Calculated properties

| Crystal | Symmetry | Theory | Result |
|---|---|---|---|
| BaGe7P12 | R-3 | PBEsol | unit cell volume (hexagonal axes) 1271 Å³; number of atoms in the cell 60 |
| Si4GeC3 | P-43m | PBE | volume of the unit cell 103.7 Å³; number of atoms in the cell 8 |
| SrZrSe2 | P63/mmc | r²SCAN | unit cell volume (8 atoms) 196.9 Å³ |
| MnAu2 | I4/mmm | PBEsol | unit cell volume 97.30 Å³; number of formula units Z 2 |